Crystal  Space group  Functional  Net moment [μB per atom]
γ-glycine (C2H5O2N)  -  r²SCAN+D4  0.00
LiMgBe2H7  C2  r²SCAN  0.00
delafossite CuTaN2  R-3m  r²SCAN+rVV10  0.00
Ba2MgHfTe5  Cmc21  r²SCAN  0.00
Pd3Hg3Pb4  Im-3m  r²SCAN  0.00
Fe2AlO4 spinel  Fd-3m  r²SCAN  1.29
Na2BaP4O12  P4/nbm  r²SCAN  0.00
LaNi5Sb3  Cmcm  GGA-PBEsol  0.00
Li4PdF2  I4/mmm  r²SCAN  0.00
CoFeF6  P4/mmm  r²SCAN+U  0.00
K4H2Cl  R-3m  r²SCAN+rVV10  0.00
Ta3Ni5  P4/mmm  GGA-PBE  0.05
Cs2RbNa2H5  I4/mmm  r²SCAN+rVV10  0.00
LiAl(CO3)2  R-3  r²SCAN+rVV10  0.00
HgPt2Se3  P-3m1  r²SCAN  0.00
NiSb2O6  P42/mnm  r²SCAN  0.00
Tl4BS3Br  R3m  r²SCAN  0.00
Ba2Cu2S  R-3m  r²SCAN  0.00
In3Se3Br  P3m1  r²SCAN+rVV10  0.00
KCuO  Pnma  HSE  0.00
MnCoSn4  P4/nbm  r²SCAN  0.81
MoBe2C2  P63/mmc  GGA-PBE  0.00
stannous fluoride (SnF2)  P4/nmm  r²SCAN  0.00
CaLaOCl3  Cmmm  r²SCAN+rVV10  0.00
BaCdSb2  I4/mmm  r²SCAN+rVV10  0.00
HfAs2  Pnma  r²SCAN  0.00
KBa2AgO4  I4/mmm  r²SCAN+rVV10  0.00
KHfTiN3  I4mm  r²SCAN  0.00
SnH4  I4/mmm  rev-vdW-DF2  0.00
Gd4AsP2  C2/c  r²SCAN  0.00
Mo2NiB2  P4/mbm  r²SCAN  0.00
La2OsZn  Fm-3m  r²SCAN+rVV10  0.00